Simulation summary

tetragonal Sr₄SbBiO (space group I4mm) / MACE-MPA-0+D3(BJ) (machine-learned potential) / cell volume per atom: 30.3 Å³/atom
tetragonal Ca₂Pd₃AgSn₄ (space group P4̄m2) / r²SCAN / cell volume per atom: 22.7 Å³/atom
PbSiGe2 (space group Amm2), -0.8% uniaxial strain along [100] / GGA-PBEsol / cell volume per atom: 25.9 Å³/atom
beta-KrF₂ / PET-OMat-S+D3(BJ) (machine-learned potential) (remark: doubtful: it relaxed to a cell whose proportions differ from the given one's by over 8%) / cell volume per atom: 20.7 Å³/atom
triclinic LiMnHP₂O₇ (space group P1̄) / r2SCAN+U / cell volume per atom: 10.7 Å³/atom
Cs2SmYS4 (space group P2/m) / r2SCAN+rVV10 / cell volume per atom: 29.3 Å³/atom
orthorhombic Ti₅In (space group Cmmm), uniaxial [010] strain of +1.5% / PET-MAD-S 1.6 (machine-learned potential) / cell volume per atom: 17.9 Å³/atom
monoclinic CaMg₅Ga₂ (space group C2/m) / GGA-PBEsol / cell volume per atom: 22.6 Å³/atom